Q: What does SG4 give for Hf3VC3N (R3m)?
A: The unit-cell volume (hexagonal axes) is 266.9 Å³ and the number of formula units Z is 3.